Simulation summary

| Crystal | Space group | Functional | Remark | Result |
|---|---|---|---|---|
| Ba24Sr7CaO32 | R3m | r2SCAN0 | - | unit-cell volume (hexagonal axes, Z = 3) 3863 Å³ |
| Sm₂SiCl₂ | P3̄m1, #164 | r2SCAN+rVV10 | - | unit-cell volume 136.5 Å³; number of formula units Z 1 |
| Cr2Te3 | R-3 | DFT (LDA) | - | unit-cell volume (hexagonal axes, 30 atoms) 686.7 Å³ |
| CrMn₂Sn | Fm3̄m, #225 | DFT-PBE | doubtful | unit-cell volume (16 atoms) 219.9 Å³ |
| Ru₄GeP | P4mm, #99 | DFT-r2SCAN | - | unit-cell volume (Z = 1) 84.60 Å³ |
| ordered Ba₀.₅Ca₀.₅PdO₃ | Amm2, #38 | DFT-r2SCAN | - | unit-cell volume (20 atoms) 248.1 Å³ |
| B2 InY | Pm3̄m, #221 | DFT-PBEsol | - | unit-cell volume 50.60 Å³; number of atoms in the cell 2 |
| Ca3Cr2O6 | C2/m | r2SCAN+U | - | unit-cell volume 270.8 Å³; number of atoms in the cell 22; volume per atom 12.31 Å³ |
| Nb3Zr2W3 | Immm | DFT-r2SCAN | - | unit-cell volume (Z = 2) 290.0 Å³; volume per atom 18.12 Å³ |
| Au₂InSn | I4̄m2, #119 | DFT-r2SCAN | - | unit-cell volume (8 atoms) 168.0 Å³ |
| Cu3(PO4)2 | P21/c | DFT-r2SCAN | - | unit-cell volume 273.3 Å³; number of atoms in the cell 26 |
| NbSe₂ | Pa3̄, #205 | vdW-DF3-opt2 | - | unit-cell volume 259.0 Å³; number of formula units Z 4 |